{"formula": "Cl₆Mn₂Sn", "sg": "P3̄1m", "xc": "r2SCAN+U+rVV10", "compression modulus [GPa]": 42}
{"formula": "Cu2WO5", "sg": "C2/m", "xc": "r²SCAN", "compression modulus [GPa]": 65}